Sc5Ge3 [P6_3/mcm, #193] was studied in r²SCAN, where its zero-point lattice expansion ΔV/V equals 0.45 % of volume, its equilibrium volume at 300 K equals 20.34 Å³/atom, its ρ(300 K) equals 4.52 g/cc, its bulk modulus without zero-point or thermal effects equals 88 GPa, its 0 K bulk modulus equals 87 GPa and its 300 K bulk modulus equals 85 GPa.